Calculated properties

ZnSnSbP (I212121) by GW (G0W0 from HSE06) → theoretical band gap 0.65 eV
Se6S (C2) by r²SCAN → theoretical band gap 1.41 eV
C12H8N2Te4 (P-1), at 0.5 GPa by MN12-SX → theoretical band gap 0.00 eV
MgCoSi2O6 (Pbca) by HSE06 → theoretical band gap 4.91 eV
Ag8In8Te15S (C2) by HSEsol → theoretical band gap 0.97 eV
beta-Si3N4 by HSE06 → theoretical band gap 5.78 eV [lab value: Si3N4 (amorphous): band gap = 5.0 eV (approximate value)]
Sc2SiTe5 (P-1), treated as non-magnetic by r2SCAN+rVV10 → theoretical band gap 0.13 eV
Ba2PbSc2S6 (C2/c) by HSE06 → theoretical band gap 2.71 eV
Ge5O8(OH)4 (P-1) by HSE06 → theoretical band gap 4.12 eV
CaMgSn (P21/m) by HSE06 → theoretical band gap 0.27 eV
LiTaIrAl (F-43m), biaxially strained by +1.5% in the (001) plane by r2SCAN+D3(BJ) → theoretical band gap 0.56 eV
CdPt5Pd2 (I4/mmm) by HSE06 → theoretical band gap 0.00 eV